Computed values

## Mg2Ge2As3P [C2]
DFT (r2SCAN) results
theoretical density: 3.89 g/cm3
ΔE vs. competing phases: 12 meV per atom
E$_{coh}$: 3.26 eV atom⁻¹

## amorphous Ge18In10S64Te8
r2SCAN+rVV10 results
remark: a learned potential made the glass
density (d): 3.320 g/cm3
Young's modulus: 19.785 GPa
average coordination number: 2.713
mean nearest-neighbour bond distance: 2.352 Å
formation energy E$_{f}$: -0.273 eV atom⁻¹

## K$_{3}$Ga$_{3}$SeS$_{2}$Te$_{3}$ [P1]
rVV10 results
theoretical density: 4.064 g/cm3
avg. NN distance r$_{NN}$: 2.698 Å
length of lattice vector a: 5.730 Å
length of lattice vector b: 7.645 Å
cell parameter along the c axis: 8.877 Å
mean K-site bond distance (CN = 4): 3.344 Å

## CuP$_{2}$ [P2$_{1}$/c]
DFT (r2SCAN) results
theoretical density: 4.35 g/cm3
ΔE vs. competing phases: -23 meV per atom
E$_{coh}$: 3.73 eV atom⁻¹
experiment: density = 4.2 g/cm³

## Ag$_{2}$HgGeSe$_{4}$ [I$\bar{4}$2m]
r2SCAN+rVV10 results
theoretical density: 6.40 g/cm3

## a-Zr$_{36}$Y$_{33}$Cu$_{31}$ (at.%)
DFT (r2SCAN) results
remark: a learned potential made the glass
density (d): 6.022 g/cm3
average coordination number: 12.063
mean nearest-neighbour bond distance: 3.165 Å
formation energy E$_{f}$: 0.002 eV atom⁻¹

## TiSn$_{2}$ [I4/mmm]
DFT (r2SCAN) results
theoretical density: 6.92 g/cm3
E$_{coh}$: 3.72 eV atom⁻¹
Fermi-level density of states: 0.675 per eV per atom

## K$_{24}$Al$_{2}$Si$_{2}$Sb$_{6}$P$_{6}$Te [P$\bar{3}$]
DFT (r2SCAN) results
theoretical density: 2.33 g/cm3
ΔE vs. competing phases: 38 meV per atom
E$_{coh}$: 2.43 eV atom⁻¹

## Sc2TiPd3 [Cmmm]
DFT (r2SCAN) results
remark: elastically unstable
theoretical density: 7.30 g/cm3

## Ag$_{3}$HgRu$_{4}$O$_{12}$ [P1]
DFT (r2SCAN) results
theoretical density: 7.12 g/cm3
E$_{coh}$: 4.20 eV atom⁻¹

## ZnNiGeO$_{4}$ [P4$_{1}$22]
r2SCAN+U results
theoretical density: 6.06 g/cm3
ΔE vs. competing phases: -27 meV per atom

## Mg$_{3}$Al$_{2}$N$_{4}$ [C2/c]
DFT (r2SCAN) results
theoretical density: 3.13 g/cm3
ΔE vs. competing phases: 97 meV per atom
E$_{coh}$: 4.64 eV atom⁻¹
experiment: Mg3Al2N4 (hexagonal): density = 3.05 g/cm³

## NbIrAgAl [F$\bar{4}$3m]
DFT (r2SCAN) results
theoretical density: 10.96 g/cm3
avg. NN distance r$_{NN}$: 2.744 Å
length of lattice vector a: 6.337 Å
mean Ag-site bond distance (CN = 8): 2.744 Å

## Mg$_{2}$Ga$_{2}$O$_{5}$ [P2]
DFT (r2SCAN) results
theoretical density: 4.96 g/cm3
ΔE vs. competing phases: 41 meV per atom
E$_{coh}$: 5.07 eV atom⁻¹

## Co3SiC [Cmcm]
DFT-PBEsol results
theoretical density: 7.54 g/cm3
ΔE vs. competing phases: 72 meV per atom
Fermi-level density of states: 0.62 per eV per atom

## melt-quenched amorphous (ZnO)$_{0.511}$(SnO$_{2}$)$_{0.402}$(Ga$_{2}$O$_{3}$)$_{0.087}$
r2SCAN+rVV10 results
remark: a learned potential made the glass
density (d): 6.066 g/cm3
Young's modulus: 113.234 GPa
average number of nearest neighbors per cation: 4.988
mean nearest-neighbour bond distance: 2.011 Å
formation energy E$_{f}$: -1.733 eV atom⁻¹

## SiC [P-3m1]
DFT (r2SCAN) results
theoretical density: 3.17 g/cm3
E$_{coh}$: 6.34 eV atom⁻¹
experiment: SiC (4H, P63mc): density = 3.21 g/cm³; SiC (phase not stated): cohesive energy = 6.34 eV per atom

## hcp Pt [P6$_{3}$/mmc]
DFT (r2SCAN) results
theoretical density: 20.96 g/cm3
avg. NN distance r$_{NN}$: 2.738 Å
length of lattice vector a: 2.738 Å
cell parameter along the c axis: 4.761 Å
mean Pt-site bond distance (CN = 12): 2.798 Å
experiment: Pt (fcc, Fm-3m): density = 21.37 g/cm³ (293 K)

## DyVO4 [Cmc21]
DFT (r2SCAN) results
theoretical density: 6.71 g/cm3
ΔE vs. competing phases: 180 meV per atom

## SrZnIrO$_{5}$ [C2/c]
DFT (r2SCAN) results
remark: elastically unstable
theoretical density: 6.76 g/cm3

## Cd$_{3}$MgSe$_{2}$S$_{2}$ [R3m], m/n superlattice, m = 4, n = 4
hybrid DFT (HSE06) results
theoretical density: 4.568 g/cm3
avg. NN distance r$_{NN}$: 2.562 Å
length of lattice vector a: 4.217 Å
cell parameter along the c axis: 82.66 Å
mean interatomic distance between sulfur and its 4 nearest neighbouring atoms: 2.550 Å
mean interatomic distance between selenium and its 4 nearest neighbouring atoms: 2.618 Å

## melt-quenched amorphous Ge$_{33}$Se$_{20}$S$_{47}$ (at.%)
r2SCAN+rVV10 results
remark: a learned potential made the glass
density (d): 3.101 g/cm3
Young's modulus: 12.581 GPa
average coordination number: 2.650
mean nearest-neighbour bond distance: 2.277 Å
formation energy E$_{f}$: -0.249 eV atom⁻¹

## amorphous As20Sb20Se60
r2SCAN+rVV10 results
remark: a learned potential made the glass
mass per unit volume: 4.85 g/cm3

## 2H-NbSe$_{2}$
r2SCAN+rVV10 results
theoretical density: 6.22 g/cm3
ΔE vs. competing phases: -48 meV per atom
E$_{coh}$: 5.07 eV atom⁻¹
Fermi-level density of states: 0.33 per eV per atom
experiment: density = 6.3 g/cm³ (2H)